Computed values

compound  symmetry  case  theory  remark  result
WRh4Pt4  I4/mmm  -  r2SCAN meta-GGA  -  reflectance (450 nm) 71 %; reflectance (550 nm) 73 %; reflectance (633 nm) 72 %; reflectance (650 nm) 72 %
Fe2Pd5Pt5  C2/m  -  r2SCAN meta-GGA  -  net moment 0.9 μB per atom
wurtzite AlN  P63mc  Si on Al's site next to a vacancy of N  r2SCAN meta-GGA  Si_Al–v_N(+4) may not be converged  binding energy (positive if they attract) (Si_Al(+1) + v_N(+3) → Si_Al–v_N(+4)) -1.62 eV
Mo2BSn  P63/mmc  -  r2SCAN meta-GGA  -  volume 15 Å³ per atom
1L MoS2/a-Sc0.9Al0.1O1.5 interface  -  -  r2SCAN with hybrid band edges  a learned potential made the glass; this method failed its lab check  electron barrier 2.825 eV; hole barrier 1.046 eV
Ca4GeN4  P21/c  Ge vacancy  r2SCAN with HSE06 band edges  -  unpaired electrons (charge -2) 0.00
Zr3Cu4Ge4  Immm  -  r2SCAN meta-GGA  -  states at the Fermi level 0.44 per eV per atom
(110)-oriented ordered Cs2.5Rb0.5InBiAs surface  C2/m  -  r2SCAN+rVV10  -  surface energy 0.2 J/m²
BiTiNbO6  P1  at 300 kelvin  r2SCAN meta-GGA  -  lattice thermal conductivity (a) 2.2 W/(m K); lattice thermal conductivity (b) 2.0 W/(m K); lattice thermal conductivity (c) 2.8 W/(m K)
ordered Cd0.5Hg0.25Zn0.25S  P1  -  Stillinger-Weber (force field)  -  transverse speed of sound in a polycrystal 2.441 km/s; elastic Debye temperature 282.6 K
FeIr4CuGa2  P4/mmm  -  r2SCAN meta-GGA  -  energy of formation -0.3 eV per atom
GaAlCrF6  C2  -  HSE06 hybrid DFT  -  sizes of the largest moments within atomic spheres (Cr) 3.16 μB
La2Pt3AgGa4  P-4m2  -  r2SCAN meta-GGA  -  states at the Fermi level 0.59 per eV per atom
PtAlGe  F-43m  -  r2SCAN meta-GGA  -  unscreened plasma energy of free electrons 6.89 eV; lowest plasmon 16.94 eV; plasmonic quality −ε1/ε2 at 633 nm 0.54; sunlight absorbed by an opaque piece 37 %; daylight through a 10 nm film 45 %; mean interband ε2 from 800 to 2500 nm 14
Y4Zr3O12  P-1  at 300 kelvin  r2SCAN meta-GGA  -  median free path (heat carriers) 56 nm; median speed (heat carriers) 3.6 km/s; median lifetime (heat carriers) 11 ps
Ag3TiF7  R3m  -  G0W0+BSE  -  binding energy of the lowest direct exciton 1.107 eV; energy of the lowest bright exciton 2.651 eV